Calculated properties

| Crystal | Symmetry | Method | Result |
|---|---|---|---|
| YBiTe3 | R3m | vdW-DF-cx | unit cell volume (hexagonal axes, 15 atoms) 501.1 Å³ |
| orthorhombic Bi₃Ni₄ | #63 | r²SCAN+rVV10 | unit cell volume (28 atoms) 483.8 Å³; volume per atom 17.28 Å³ |
| Sc2AlGa | P4/mmm | rev-vdW-DF2 | unit cell volume (4 atoms) 75.05 Å³ |
| orthorhombic AgK₂As | #63 | PBE | unit cell volume (Z = 4) 494.6 Å³ |